DFT results

We ran r²SCAN on Ga2SeSi (space group I-42d) (shear strain of +1.5% between the [100] and [001] directions) and found that its median photon energy hν for optical transitions is 3.941 eV, its E_strain is 0.766 meV/atom and its shear stress component is 0.714 GPa.